Task: estimate the r2SCAN+rVV10 result for Ba₃Po₂Se (space group P3̄m1, trigonal).
Answer: VB1–VB2 splitting 0.00 eV

Task: estimate the DFT (PBEsol) result for the (001) surface of UMn4P2 (space group P42/mnm) (7.1 Å film).
Answer: surface energy 2.80 J/m2